{"formula": "ordered WPtS₁.₅Se₂.₅", "sg": "Pm", "xc": "r²SCAN+rVV10", "mean bond length between the W site and its 6 nearest neighbours [Å]": 2.563}